Computed values

We ran r2SCAN meta-GGA on Ni4SnAs3 in #44 and found that its volume of the unit cell (Z = 2) is 235.4 Å³.
We ran r²SCAN+rVV10 on antiperovskite Ca3TlN and found that its unit cell volume is 117.3 Å³ and its number of atoms in the cell is 5.
We ran r2SCAN meta-GGA on W4Si3 in #99 and found that its unit-cell volume is 199.9 Å³ and its number of formula units Z is 2.
We ran r2SCAN meta-GGA on Ir2CoAl3 in P4/mmm and found that its cell volume V (6 atoms) is 76.59 Å³.
We ran r2SCAN meta-GGA on BaPdSn2 in #63 and found that its unit cell volume is 445.1 Å³ and its number of formula units Z is 4.
We ran DFT-LDA on Cd3F2Br4 in I4/mmm and found that its unit cell volume (18 atoms) is 508.6 Å³.
When Ti2CP in #194 is calculated with DFT (PBEsol), the unit cell volume is 97.88 Å³ and the number of formula units Z is 2.
We ran DFT-LDA on WAg in #129 and found that its volume of the conventional unit cell is 128.1 Å³ and its number of atoms in the cell is 8.